Simulation summary

rhombohedral SnSb$_{2}$Te$_{4}$ (R$\bar{3}$m, no. 166), platinum substituting for tin (Pt$_\text{Sn}$), 1 in 4
functional: HSEsol
remark: doubtful: a hybrid seldom loses a moment, so this one has probably kept a false state from its start
theoretical gap between the highest occupied and lowest unoccupied levels: 0.000 eV
net magnetic moment of the simulation cell (spin only): 0.001 μB
maximum local spin moment: 0.001 μB

rhombohedral PtNiGe$_{2}$Si$_{2}$ (R$\bar{3}$m, no. 166), -1.2% uniaxial strain along [0001]
functional: PBEsol
lowest q = 0 optical phonon frequency ν$_{opt}$ (minus sign if imaginary): 58.21 cm-1

tetragonal K$_{2}$BaNb$_{2}$O$_{7}$ (I4/mmm, no. 139)
functional: r2SCAN
electron effective mass m*: 0.48 mₑ

RbCrV2O7 (P21/c)
functional: r2SCAN+U
theoretical density: 3.45 g/cm^3
decomposition energy (negative if stable): -11 meV per atom

orthorhombic Na$_{2}$TlCdF$_{8}$ (Pmmm, no. 47)
functional: r2SCAN
F 2p electron count per atom (filled states): 5.6
occupied F 2p band centre relative to E$_{F}$: -1.45 eV

cubic ScPdAuIn (F$\bar{4}$3m, no. 216)
functional: r2SCAN
shear modulus G: 32.5 GPa
Young's modulus: 89.6 GPa
negative ratio of transverse to axial strain: 0.38
theoretical density: 10.5 g/cm^3
bulk modulus under hydrostatic loading: 125 GPa
A^U: 3.2

monoclinic La$_{2}$GaGe$_{2}$ (C2/m, no. 12)
functional: r2SCAN
C$_{46}$: 6.0 GPa

trigonal MgPtIrO$_{6}$ (P$\bar{3}$1c, no. 163)
functional: r2SCAN
m$_{h}$ (∥ ab): 4.3 mₑ
hole effective mass along c: 3.5 mₑ